Simulation summary

Within r2SCAN+rVV10, C16H13BrN2O3 (Cc) is found to have an EFG tensor eigenvalue Vzz for Br of 73.1 ×10²¹ V/m², an asymmetry parameter η of the Br EFG tensor of 0.07, a magnitude of the Br quadrupole coupling constant of 545 MHz and a highest nuclear quadrupole resonance frequency of bromine of 273 MHz. Cl5 Co1 Tl3 (I4/mcm) was studied in r2SCAN+U+rVV10, where its EFG tensor eigenvalue Vzz for Co equals -1.39 ×10²¹ V/m², its asymmetry parameter η of the Co EFG tensor equals 0.00, its magnitude of the Co quadrupole coupling constant equals 14.1 MHz and its highest nuclear quadrupole resonance frequency of cobalt equals 3.02 MHz.